Computed values

| Compound | Symmetry | Method | Heat of formation [eV/atom] |
|---|---|---|---|
| GaNb₃N₆ | #62 | r2SCAN | -0.82 |